DFT results

At the r2SCAN+U level, MgMn2O4 (Imma) shows a highest phonon frequency of 738 cm-1, a highest longitudinal phonon frequency at gamma of 738 cm-1, a mean phonon frequency of 390 cm-1, a Debye temperature of the mean phonon frequency of 748 K, a widest phonon gap of 0 cm-1 and a zero point energy of 72.5 meV/atom.
At the r2SCAN+rVV10 level, Ba2AgAlS4 (P2_1/c) shows a highest phonon frequency of 489 cm-1, a highest longitudinal phonon frequency at gamma of 489 cm-1, a mean phonon frequency of 181 cm-1, a Debye temperature of the mean phonon frequency of 347 K, a widest phonon gap of 61 cm-1 and a zero point energy of 33.7 meV/atom.
At the DFT-r2SCAN level, La3YCu2O8 (P4mm) (remark: has imaginary modes; may be too low, without LO-TO splitting) shows a highest phonon frequency of 583 cm-1.
At the r2SCAN+U level, CaLaBiFeO6 (Pc) (remark: may be too low, without LO-TO splitting) shows a highest phonon frequency of 581 cm-1.
According to DFT-r2SCAN, ReO2 (Pbcn) (remark: may be too low, without LO-TO splitting) has a highest phonon frequency of 812 cm-1.
According to DFT-r2SCAN, Sc3MgRu2 (P4/mmm) has a highest phonon frequency of 315 cm-1, a mean phonon frequency of 184 cm-1, a Debye temperature of the mean phonon frequency of 353 K, a widest phonon gap of 0 cm-1, a zero point energy of 34.2 meV/atom and an isochoric specific heat at 298 K of 0.386 J/(g K).
According to r2SCAN+U, MgMnF6 (R-3) has a highest phonon frequency of 730 cm-1, a highest longitudinal phonon frequency at gamma of 730 cm-1, a mean phonon frequency of 339 cm-1, a Debye temperature of the mean phonon frequency of 651 K, a widest phonon gap of 92 cm-1 and a zero point energy of 63.1 meV/atom.
According to DFT-r2SCAN, Cs2Sn(IO3)6 (R-3) has a highest phonon frequency of 839 cm-1, a highest longitudinal phonon frequency at gamma of 838 cm-1, a mean phonon frequency of 323 cm-1, a Debye temperature of the mean phonon frequency of 619 K, a widest phonon gap of 209 cm-1 and a zero point energy of 60.0 meV/atom.
At the DFT-r2SCAN level, Ba4AgAuO6 (Cmcm) shows a highest phonon frequency of 607 cm-1, a highest longitudinal phonon frequency at gamma of 607 cm-1, a mean phonon frequency of 222 cm-1, a Debye temperature of the mean phonon frequency of 427 K, a widest phonon gap of 48 cm-1 and a zero point energy of 41.4 meV/atom.
According to r2SCAN+U, Cs4CaNi3F12 (R-3m) has a highest phonon frequency of 480 cm-1, a mean phonon frequency of 215 cm-1, a Debye temperature of the mean phonon frequency of 412 K, a widest phonon gap of 28 cm-1, a zero point energy of 39.9 meV/atom and an isochoric specific heat at 298 K of 0.458 J/(g K).
According to DFT-r2SCAN, TmMoO4Cl (C2/m) has a highest phonon frequency of 1007 cm-1, a highest longitudinal phonon frequency at gamma of 1006 cm-1, a mean phonon frequency of 335 cm-1, a Debye temperature of the mean phonon frequency of 642 K, a widest phonon gap of 341 cm-1 and a zero point energy of 62.3 meV/atom.
At the r2SCAN+U level, NaHoNiWO6 (P21) shows a highest phonon frequency of 887 cm-1, a highest longitudinal phonon frequency at gamma of 886 cm-1, a mean phonon frequency of 348 cm-1, a Debye temperature of the mean phonon frequency of 667 K, a widest phonon gap of 12 cm-1 and a zero point energy of 64.7 meV/atom.
According to DFT-r2SCAN, CaScAlSiO6 (P2_1/c) has a highest phonon frequency of 1044 cm-1, a mean phonon frequency of 449 cm-1, a Debye temperature of the mean phonon frequency of 861 K, a widest phonon gap of 95 cm-1, a zero point energy of 83.5 meV/atom and an isochoric specific heat at 298 K of 0.723 J/(g K).
According to r2SCAN+rVV10, SrY2Se4 (Cmcm) has a highest phonon frequency of 255 cm-1, a highest longitudinal phonon frequency at gamma of 255 cm-1, a mean phonon frequency of 132 cm-1, a Debye temperature of the mean phonon frequency of 254 K, a widest phonon gap of 0 cm-1 and a zero point energy of 24.6 meV/atom.
At the DFT-r2SCAN level, ZnTiN2 (P3m1) shows a highest phonon frequency of 744 cm-1 and a highest longitudinal phonon frequency at gamma of 742 cm-1.
According to DFT-r2SCAN, MgTa2O6 (Pmn2_1) has a highest phonon frequency of 939 cm-1, a highest longitudinal phonon frequency at gamma of 939 cm-1, a mean phonon frequency of 374 cm-1, a Debye temperature of the mean phonon frequency of 717 K, a widest phonon gap of 151 cm-1 and a zero point energy of 69.5 meV/atom.